We ran r2SCAN on LaNiIr (C2/m) and found that its 5d-projected electron count per Ir site in the occupied bands is 8.0 and its barycentre of the filled part of the Ir 5d band referenced to the Fermi energy is -2.65 eV.